Task: estimate the r2SCAN meta-GGA result for Ca2SnO4 (Pnma).
Answer: volume of the conventional unit cell (28 atoms) 435.1 Å³

Q: What does optB88-vdW give for Na2SnPbI6 (P4/m)?
A: The unit-cell volume (10 atoms) is 463.0 Å³.

Task: estimate the r2SCAN meta-GGA result for Cu2ZnSnTe3Se (P1).
Answer: unit cell volume 217.4 Å³ and number of formula units Z 1

Task: estimate the rVV10 result for orthorhombic HgSnSeTe (Amm2).
Answer: conventional cell volume (8 atoms) 242.3 Å³

Q: What does r2SCAN meta-GGA give for tetragonal Ca₂La₄Sn₂PN (I4/mmm)?
A: The unit-cell volume (20 atoms) is 584.2 Å³.

Task: estimate the DFT (PBEsol) result for tetragonal Sr₃MgIn₂ (P4/mmm).
Answer: unit cell volume (Z = 1) 198.6 Å³

Task: estimate the MACE-MPA-0 (machine-learned potential) result for ScY2LuO6 (P3m1).
Answer: volume of the conventional unit cell 129.6 Å³ and number of atoms in the cell 10

Q: What does DFT (PBEsol) give for B2Al5P7 (R3m)?
A: The unit cell volume (hexagonal axes) is 752.2 Å³ and the number of atoms in the cell is 42.

Task: estimate the r2SCAN meta-GGA result for tetragonal BaGdO (P4/nmm).
Answer: unit cell volume 839.5 Å³ and number of atoms in the cell 24

Task: estimate the PET-OMat-S (machine-learned potential) result for trigonal ZrTiN₂ (P3m1).
Answer: cell volume 130.6 Å³ and number of atoms in the cell 12

Q: What does vdW-DF2 give for monoclinic Re₂S₃Se (Pm)?
A: The unit cell volume (6 atoms) is 124.1 Å³ and the volume per atom is 20.68 Å³.

Task: estimate the LC-ωPBE result for orthorhombic Li₂SiSSe₂ (Imm2).
Answer: unit-cell volume (12 atoms) 248.8 Å³

Q: What does rVV10 give for triclinic C₂H₉N₅O₇ (P1̄)?
A: The cell volume is 387.7 Å³, the number of formula units Z is 2 and the volume per atom is 8.429 Å³.

Q: What does r2SCAN+rVV10 give for tetragonal Mg₂AlSbN₄ (I4̄)?
A: The conventional cell volume (16 atoms) is 200.5 Å³ and the volume per atom is 12.53 Å³.

Task: estimate the r2SCAN+rVV10 result for monoclinic La₄N₃ (C2/m).
Answer: cell volume (14 atoms) 296.5 Å³

Q: What does r2SCAN meta-GGA give for rhombohedral LiBrCl₂ (R3̄m)?
A: The unit-cell volume (hexagonal axes) is 290.9 Å³, the number of atoms in the cell is 12 and the volume per atom is 24.24 Å³.